Zn₅Ta₄ (I4/mmm, tetragonal)
functional: DFT-r2SCAN
average interband dielectric loss factor ε″ over the 800–2500 nm band: 24

Zr₅Sb (Cmmm, orthorhombic)
functional: DFT-r2SCAN
average interband dielectric loss factor ε″ over the 800–2500 nm band: 49

RuNiNb (Amm2, orthorhombic)
functional: DFT-r2SCAN
average interband dielectric loss factor ε″ over the 800–2500 nm band: 56

ZnNi₁₀P₃ (P-3m1, trigonal)
functional: DFT-r2SCAN
average interband dielectric loss factor ε″ over the 800–2500 nm band: 48

V₂CSe₂ (P-3m1, trigonal)
functional: r²SCAN+rVV10
average interband dielectric loss factor ε″ over the 800–2500 nm band: 21

Sr2Au4SnSb3 (P-4m2)
functional: r²SCAN+rVV10
average interband dielectric loss factor ε″ over the 800–2500 nm band: 24

Au₃Pt₂La₃ (Cmcm, orthorhombic)
functional: DFT-r2SCAN
average interband dielectric loss factor ε″ over the 800–2500 nm band: 37

Ga₅Ta₆ (P6₃/mmc, hexagonal)
functional: DFT-r2SCAN
average interband dielectric loss factor ε″ over the 800–2500 nm band: 34

CrWTa₂ (P4/mmm, tetragonal)
functional: DFT-r2SCAN
average interband dielectric loss factor ε″ over the 800–2500 nm band: 34

Ta4CN (C2/m)
functional: DFT-r2SCAN
average interband dielectric loss factor ε″ over the 800–2500 nm band: 22

In₄Pt₂LaSr (Amm2, orthorhombic)
functional: DFT-r2SCAN
average interband dielectric loss factor ε″ over the 800–2500 nm band: 31

PtIrRhZr (Pmmm, orthorhombic)
functional: DFT-r2SCAN
average interband dielectric loss factor ε″ over the 800–2500 nm band: 30

Zn₂CaSi₂ (I4/mmm, tetragonal)
functional: DFT-r2SCAN
average interband dielectric loss factor ε″ over the 800–2500 nm band: 8.5

AlPd₆Mg (P4/mmm, tetragonal)
functional: DFT-r2SCAN
average interband dielectric loss factor ε″ over the 800–2500 nm band: 36

Ni₈MgSc₃ (R3m, rhombohedral)
functional: DFT-r2SCAN
average interband dielectric loss factor ε″ over the 800–2500 nm band: 53

PdCa₃Sr (Pm-3m, cubic)
functional: DFT-r2SCAN
average interband dielectric loss factor ε″ over the 800–2500 nm band: 26